Mg5Pt6Sn (Cmmm) | DFT (r2SCAN) (remark: metallic, and in good metals electrons carry most of the heat) | B/G: 2.08 | longitudinal speed of sound: 4.39 km s⁻¹ | sound velocity vT (shear mode): 2.37 km s⁻¹ | average elastic wave velocity vm: 2.65 km s⁻¹ | Debye temperature θD: 314 K | minimum lattice contribution to the thermal conductivity: 0.81 W/m-K